DFT results

compound	space group	functional	result
Sc11Nb3O24	P1	r2SCAN meta-GGA	stiffness coefficient c45 -8.8 GPa; stiffness coefficient c46 2.9 GPa; stiffness coefficient c56 -3.9 GPa
Ag2MgSnS4	P-42m, No. 111	r2SCAN meta-GGA	stiffness coefficient c11 67.8 GPa; stiffness coefficient c12 52.4 GPa; stiffness coefficient c13 50.4 GPa; stiffness coefficient c33 72.8 GPa; stiffness coefficient c44 20.6 GPa; stiffness coefficient c66 24.4 GPa
Sc3Mn3Ge2Si	P-62m	r2SCAN meta-GGA	stiffness coefficient c11 174 GPa; stiffness coefficient c12 43.8 GPa; stiffness coefficient c13 62.5 GPa; stiffness coefficient c33 173 GPa; stiffness coefficient c44 89.6 GPa
Sc6Ru5Si	Cmmm, No. 65	r2SCAN meta-GGA	stiffness coefficient c11 224 GPa; stiffness coefficient c12 106 GPa; stiffness coefficient c13 100 GPa; stiffness coefficient c22 233 GPa; stiffness coefficient c23 95.7 GPa; stiffness coefficient c33 234 GPa
SrMo(PO4)2	P-1, No. 2	r2SCAN+U	stiffness coefficient c45 -0.4 GPa; stiffness coefficient c46 10.6 GPa; stiffness coefficient c56 0.3 GPa
Sc2NiAl3	P6_3/mmc, No. 194	r2SCAN meta-GGA	stiffness coefficient c11 212 GPa; stiffness coefficient c12 54.1 GPa; stiffness coefficient c13 52.6 GPa; stiffness coefficient c33 231 GPa; stiffness coefficient c44 82.5 GPa
LaY5N6	C2/m	r2SCAN meta-GGA	stiffness coefficient c11 314 GPa; stiffness coefficient c12 86.5 GPa; stiffness coefficient c13 83.0 GPa; stiffness coefficient c22 312 GPa; stiffness coefficient c23 82.9 GPa; stiffness coefficient c33 316 GPa
HfTiSe4	P2/m	r2SCAN+rVV10	stiffness coefficient c46 -3.6 GPa
Y2Co3Si5	C2/c, No. 15	r2SCAN meta-GGA	stiffness coefficient c46 -5.1 GPa
Hf4CoZn3	P4/mmm, No. 123	r2SCAN meta-GGA	stiffness coefficient c11 173 GPa; stiffness coefficient c12 109 GPa; stiffness coefficient c13 111 GPa; stiffness coefficient c33 160 GPa; stiffness coefficient c44 82.3 GPa; stiffness coefficient c66 79.8 GPa
TaNb6Al	Cmmm	r2SCAN meta-GGA	stiffness coefficient c44 48.7 GPa; stiffness coefficient c55 34.0 GPa; stiffness coefficient c66 49.4 GPa
Ni8Zn2Sn	C2/m, No. 12	r2SCAN meta-GGA	stiffness coefficient c46 -0.9 GPa